germanium tetrahydride (space group C2/c)
functional: DFT-LDA
remark: doubtful: it relaxed to a cell whose proportions differ from the given one's by over 8%
energy per atom referenced to the P212121 structure: 115.6 meV per atom